DFT results

Hg3ZnSe4 [I-42m]; HSE12s; unit cell volume: 441.3 Å³; number of formula units Z: 2; volume per atom: 27.58 Å³
CoAgAl2 [P4/mmm]; DFT-PBEsol; unit cell volume (Z = 1): 54.70 Å³
CdZnTe2 [P3m1]; BLYP; cell volume: 140.8 Å³; number of atoms in the cell: 4
Al4P3N [Pm-3m]; PET-OMat-S (machine-learned potential); unit cell volume: 115.9 Å³; number of formula units Z: 1
C32H20Cu2Mo4N4O17 [P-1]; r2SCAN+rVV10; unit-cell volume: 832.7 Å³; number of formula units Z: 1
Ti2PdAg [P4/mmm]; hybrid DFT (HSE06); volume of the unit cell (4 atoms): 64.25 Å³
CdHgZn2Te4 [Cm]; hybrid DFT (HSE06); unit cell volume: 513.5 Å³; number of formula units Z: 2; volume per atom: 32.09 Å³
Cd3Mg2STe4 [R3m]; DFT-PBEsol; unit cell volume (hexagonal axes): 950.9 Å³; number of formula units Z: 3; volume per atom: 31.70 Å³
NiMnF8 [Imm2]; r2SCAN+U; conventional cell volume (20 atoms): 220.8 Å³; volume per atom: 11.04 Å³
NaMgBe3F9 [R3]; DFT (r2SCAN); volume of the conventional unit cell (hexagonal axes, Z = 3): 554.0 Å³; volume per atom: 13.19 Å³
LaFeF6 [P21/m]; r2SCAN+U; unit cell volume: 217.3 Å³; number of formula units Z: 2
Sc2Rh3Ga [P-3m1]; DFT (r2SCAN); unit cell volume (12 atoms): 184.4 Å³